{"compound": "Ta2NbFe4Al", "space_group": "P4/mmm", "method": "r2SCAN meta-GGA", "density [g/cm^3]": 10.60, "signed distance to the hull of all other phases (positive above) [meV/atom]": 90, "cohesive energy Ec [eV/atom]": 5.67, "density of states at the Fermi energy [per eV per atom]": 0.53}
{"compound": "orthorhombic Ti₆RuRh₅", "space_group": "Immm", "method": "r2SCAN meta-GGA", "remark": "elastically unstable", "density [g/cm^3]": 8.49}
{"compound": "CoNiIr2", "space_group": "C2/m", "method": "r2SCAN meta-GGA", "density [g/cm^3]": 16.3}
{"compound": "monoclinic K₂TiCl₄", "space_group": "C2/c", "method": "r2SCAN+U", "density [g/cm^3]": 2.27, "signed distance to the hull of all other phases (positive above) [meV/atom]": 13}
{"compound": "CaPbTi2O6", "space_group": "Amm2", "method": "r2SCAN meta-GGA", "density [g/cm^3]": 5.72, "signed distance to the hull of all other phases (positive above) [meV/atom]": 13, "cohesive energy Ec [eV/atom]": 6.11}
{"compound": "monoclinic Cu₂Se", "space_group": "P2₁/c", "experimental value": "Cu2Se (monoclinic): density 6.84 g/cm³; Cu2Se (phase not stated): cohesive energy 3.34 eV per atom (heats of formation)", "method": "r2SCAN meta-GGA", "density [g/cm^3]": 6.64, "cohesive energy Ec [eV/atom]": 3.57}
{"compound": "amorphous Ge25Si8S34Se33", "method": "r2SCAN+rVV10", "remark": "a learned potential made the glass", "density [g/cm^3]": 3.21}
{"compound": "amorphous Y₁₆.₉Si₁₂.₄Al₈.₃O₆₂.₅", "method": "a learned potential", "density [g/cm^3]": 3.860, "number density n [atoms/nm³]": 75.708, "average cation coordination": 5.278}
{"compound": "cubic La₃Au₃Bi₄", "space_group": "I4̄3d", "method": "r2SCAN meta-GGA", "density [g/cm^3]": 10.90, "signed distance to the hull of all other phases (positive above) [meV/atom]": -71, "cohesive energy Ec [eV/atom]": 4.05}
{"compound": "monoclinic BaRh₂Si₉", "space_group": "C2/c", "method": "r2SCAN meta-GGA", "density [g/cm^3]": 4.75, "signed distance to the hull of all other phases (positive above) [meV/atom]": 11, "cohesive energy Ec [eV/atom]": 4.97}
{"compound": "monoclinic CaRuSb₂Te₆", "space_group": "Pm", "method": "r2SCAN meta-GGA", "density [g/cm^3]": 6.06, "signed distance to the hull of all other phases (positive above) [meV/atom]": 67, "cohesive energy Ec [eV/atom]": 3.21, "density of states at the Fermi energy [per eV per atom]": 0.06}
{"compound": "cubic Ba₃MgO", "space_group": "Pm3̄m", "method": "r2SCAN+rVV10", "density [g/cm^3]": 4.35, "signed distance to the hull of all other phases (positive above) [meV/atom]": 51, "cohesive energy Ec [eV/atom]": 3.43, "density of states at the Fermi energy [per eV per atom]": 0.45}